DFT results

compound  space group  system  functional  remark  computed widest gap near the Fermi level [eV]  computed gap between filled and empty levels [eV]
RbLaSiC4N8  I-4  neutral Si-on-C antisite, 30-atom cell  PBE0  -  5.140  5.140
MgCd4Se2Te3  Cm  neutral Cd vacancy (next to 3 Se and 1 Te), 30-atom cell  AM05  doubtful: the moment doesn't fit the electron count, so bands are partly filled on this k-mesh  0.881  0.000